Simulation summary

Task: estimate the PET-OMat-S (machine-learned potential) result for orthorhombic MnFe3PtNi (#25).
Answer: unit cell volume (Z = 1) 69.93 Å³ and volume per atom 11.66 Å³

Q: What does r²SCAN give for tetragonal Ba2Mn3Sb2O2 (#139)?
A: The unit cell volume (Z = 2) is 394.7 Å³.

Task: estimate the r²SCAN result for trigonal KNa3Be4Sb4 (#164).
Answer: unit cell volume 289.8 Å³ and number of formula units Z 1

Task: estimate the r2SCAN+rVV10 result for orthorhombic Sr3In2As4 (#58).
Answer: unit cell volume (18 atoms) 513.4 Å³